Simulation summary

Q: What does r2SCAN meta-GGA give for α″-Fe$_8$N(001) surface (terminated by a half-occupied layer of Fe over Fe$_4$N)?
A: The work function is 3.8 eV.

Q: What does HSE06 hybrid DFT give for a (11-20) film of gadolinium diboride (≈8 Å thick, Gd → Hf substitution at the outermost Gd sites)?
A: The work function is 4.1 eV.